crystal & space group & functional & result \\
\hline
GaKAs$_{2}$O$_{7}$ & P$\bar{1}$ & DFT (r2SCAN) & volume of the unit cell 304.9 Å³; number of atoms in the cell 22 \\
Be$_{2}$Mg$_{3}$Se$_{2}$Te$_{3}$ & Imm2 & optPBE-vdW & volume of the unit cell (Z = 2) 536.7 Å³ \\
HfSiO$_{4}$ & Cmmm & DFT (LDA) & volume of the unit cell (Z = 2) 119.1 Å³ \\
CuTi$_{2}$ & I4/mmm & hybrid DFT (HSE06) & volume of the unit cell (6 atoms) 91.81 Å³ \\
Ge$_{5}$STe$_{4}$ & Cm & DFT (LDA) & volume of the unit cell 480.3 Å³; number of formula units Z 2 \\
NbTaAl$_{2}$O$_{8}$ & Cm & DFT-PBE & volume of the unit cell 294.2 Å³; number of formula units Z 2 \\
Zr$_{3}$P$_{2}$Te & P6$_{3}$/mmc & DFT-PBEsol & volume of the unit cell 236.8 Å³; number of atoms in the cell 12 \\
W$_{2}$Ta$_{3}$C$_{5}$ & Immm & DFT (r2SCAN) & volume of the unit cell (Z = 2) 216.1 Å³ \\